DFT results

Cs5SbS4F2 (Amm2); r²SCAN+rVV10; electron density-of-states effective mass 1.0 m0; electron effective density of states (Nc) at 300 K 2.6e+19 per cm³; energy separation to the next conduction band 1.27 eV; hole effective mass m_p* 36 m0; density of states effective mass of holes 16 m0; VB effective density of states at 300 K 1.7e+21 per cm³